First-principles data

rhombohedral In3AlP2As2 in R3m by PET-OMAD-S (machine-learned potential) → volume of the unit cell (hexagonal axes, 24 atoms) 610.5 Å³